Calculated properties

| formula | space group | method | result |
|---|---|---|---|
| Ba1 O6 Sb2 | #55 | AM05 | volume of the unit cell (18 atoms) 247.4 Å³ |
| Cl5 Pb2 Tl1 | #14 | r2SCAN+rVV10 | volume of the unit cell 867.8 Å³; number of formula units Z 4; volume per atom 27.12 Å³ |